Simulation summary

Nb2Ni3Ir3 in Pmmm | r²SCAN | absorptive part ε$_2$ of the interband dielectric function averaged from 800 to 2500 nm: 46
Fe$_5$Pt$_4$Au in P4/mmm | r²SCAN | absorptive part ε$_2$ of the interband dielectric function averaged from 800 to 2500 nm: 21
Ag$_8$ZnGa$_2$ in C2/m | r²SCAN | absorptive part ε$_2$ of the interband dielectric function averaged from 800 to 2500 nm: 40
NiCu$_5$ in Cm | r²SCAN | absorptive part ε$_2$ of the interband dielectric function averaged from 800 to 2500 nm: 31
Zr$_2$SiAs$_3$ in P-4m2 | r²SCAN | absorptive part ε$_2$ of the interband dielectric function averaged from 800 to 2500 nm: 22
TiMo2AlC2 in P63/mmc | r²SCAN | absorptive part ε$_2$ of the interband dielectric function averaged from 800 to 2500 nm: 29
Zr$_5$InPb$_3$ in P6$_3$/mcm | r²SCAN | absorptive part ε$_2$ of the interband dielectric function averaged from 800 to 2500 nm: 27
LaNb$_2$Ir$_2$ in I4/mmm | r²SCAN | absorptive part ε$_2$ of the interband dielectric function averaged from 800 to 2500 nm: 22
La3SnN in P63/mmc | r²SCAN+rVV10 | absorptive part ε$_2$ of the interband dielectric function averaged from 800 to 2500 nm: 23
LaRhSb in Pnma | r²SCAN | absorptive part ε$_2$ of the interband dielectric function averaged from 800 to 2500 nm: 17
La$_2$Rh$_3$PdGa$_4$ in P-4m2 | r²SCAN | absorptive part ε$_2$ of the interband dielectric function averaged from 800 to 2500 nm: 44